DFT results

1. orthorhombic Cu$_2$GeS$_3$ [#44], uniaxially strained by +2.4% along [001]: GGA-PBEsol volume 18.0 Å³ per atom
2. orthorhombic Rh$_3$Zn [#65]: r²SCAN mean Bader basin volume (Rh) 14.7 Å³, mean Bader basin volume (Zn) 10.5 Å³
3. rhombohedral NaCeTe$_2$ [#166]: r2SCAN+rVV10 electron density of states mass 22 m_e, effective density of conduction states at 300 K 2.7e+21 per cm³, distance to the next conduction band of its spin 0.00 eV, hole density of states mass 29 m_e, effective density of valence states at 300 K 3.9e+21 per cm³, distance to the next valence band of its spin 0.80 eV
4. BaSrAuGe2Si [Fmmm]: r²SCAN field gradient Vzz (Ba) -4.31 ×10²¹ V/m², field gradient's asymmetry (Ba) 0.45, quadrupole coupling size (Ba) 24.6 MHz, highest NQR line (Ba) 12.7 MHz, field gradient Vzz (Sr) -0.47 ×10²¹ V/m², field gradient's asymmetry (Sr) 0.10
5. monoclinic PtBrCl$_3$ [#9]: r2SCAN+rVV10 field gradient Vzz (Br) 79.6 ×10²¹ V/m², field gradient's asymmetry (Br) 0.07, quadrupole coupling size (Br) 595 MHz, highest NQR line (Br) 297 MHz
6. tetragonal Cs$_4$AlSbCl$_{12}$ [#123]: r2SCAN+rVV10 energy above hull 0.0 meV/atom, cohesive energy 3.28 eV/atom, density 3.47 g/cm³, formation energy with spin-orbit coupling -1.871 eV/atom
7. TiIrPtZn [I-4m2]: r²SCAN wavelength (dip in reflectance) 700 nm, reflectance (dip in reflectance) 52 %
8. ErH2/SiGe (110) Schottky contact: r2SCAN with HSE06 band edges (remark: this method failed its lab check; 4f levels left out) electron barrier 0.58 eV, hole barrier 0.46 eV
9. π-Mg$_3$FeAl$_9$Si$_5$: r²SCAN phonon-limited resistivity at 300 K 50.0 μΩ cm
10. K4CoIr3S8 [R-3m]: r²SCAN formation energy -0.85 eV per atom
11. tetragonal Pt$_{12}$AgSn$_3$ [#123]: r²SCAN resistivity times mean free path along worst axis 34.2 ×10⁻¹⁶ Ω m²
12. tetragonal LaMgRhSn$_2$ [#129]: r²SCAN elastic constant (C11) 126 GPa, elastic constant (C12) 38.2 GPa, elastic constant (C13) 60.9 GPa, elastic constant (C33) 125 GPa, elastic constant (C44) 35.9 GPa, elastic constant (C66) 26.6 GPa